Within PBEsol+D3(BJ), I substituting for Se (site 1 of 2) in Cu3PS2Se2 [Pmn21] (1 in 8) is found to have a net spin moment of the cell of 0.999 μB and a largest spin moment on one atom of 0.233 μB.